First-principles data

[HSE] MgS (F-43m): unit cell volume (8 atoms) = 181.2 Å³
[MS-B86bl] ZrFeOs₂B₂ (Cmmm): unit cell volume (12 atoms) = 146.6 Å³, volume per atom = 12.22 Å³
[HSE] BeMg₃S₂Te₂ (R3m): unit cell volume (hexagonal axes) = 603.1 Å³, number of formula units Z = 3, volume per atom = 25.13 Å³
[GFN1-xTB (tight binding)] SiGe₇ (P4̄3m): unit cell volume = 192.3 Å³, number of formula units Z = 1